First-principles data

Calculations on tetragonal Hf3Si4Se2 [I4/mmm, #139] with r2SCAN+rVV10 yield a net magnetic moment of 0.0 μB per atom. Calculations on triclinic USe2I2 [P-1, #2] with r2SCAN+rVV10 yield a net magnetic moment of 0.0 μB per atom. With optPBE-vdW, we obtain for tetragonal Sr2TiGaN [P4/mmm, #123] a net magnetic moment of 0.2 μB per atom. Calculations on rhombohedral Rb2Mg3ScF12 [R-3m, #166] with r2SCAN yield a net magnetic moment of 0.1 μB per atom. Calculations on tetragonal Mn2AlSi [I4/mmm, #139] with r2SCAN yield a net magnetic moment of 0.0 μB per atom. Calculations on La2TeS2 [I-42d] with r2SCAN+rVV10 yield a net magnetic moment of 0.0 μB per atom. With PBEsol, we obtain for a (100) slab of tetragonal CaMnIrGe2 [I-4m2, #119] (d_slab = 8.0 Å) a net magnetic moment of 0.6 μB per atom. With r2SCAN+rVV10, we obtain for Nb3Co2Mo2 [R-3m] a net magnetic moment of 0.6 μB per atom. Calculations on tetragonal CuZn2AlSe4 [I-42m, #121] with r2SCAN yield a net magnetic moment of 0.0 μB per atom. Calculations on Sc6Mg5In [Cmmm] with r2SCAN yield a net magnetic moment of 0.0 μB per atom. Calculations on Fe3Co3Pt4 [P3m1] with rVV10 yield a net magnetic moment of 1.4 μB per atom. Calculations on triclinic In5Ge3 [P-1, #2] with r2SCAN yield a net magnetic moment of 0.0 μB per atom. Calculations on tetragonal Ti2Co [I4/mmm, #139] (P = 2 GPa) with r2SCAN+rVV10 yield a net magnetic moment of 0.2 μB per atom. With r2SCAN, we obtain for MgSe2O5 [Pbcn] a net magnetic moment of 0.0 μB per atom. With PBEsol, we obtain for tetragonal Sr2NiO3Br [P4/nmm, #129] (cell parameters taken from Sr2NiO3Cl) a net magnetic moment of 0.1 μB per atom. Calculations on Ag2PO4 [I4/mmm] with r2SCAN yield a net magnetic moment of 0.1 μB per atom.